monoclinic FeCo3Sr6O12 (space group C2, no. 5) by r2SCAN+U -> volume of the conventional unit cell (44 atoms) 573.8 Å³
rhombohedral PdPtSi4 (space group R-3m, no. 166) by r²SCAN -> volume of the conventional unit cell (hexagonal axes) 287.7 Å³, number of formula units Z 3, volume per atom 15.99 Å³